{"compound": "orthorhombic SrPdZn2", "space_group": "Cmcm", "method": "DFT (r2SCAN)", "product of resistivity and electron mean free path along the least favourable axis [×10⁻¹⁶ Ω m²]": 24.7}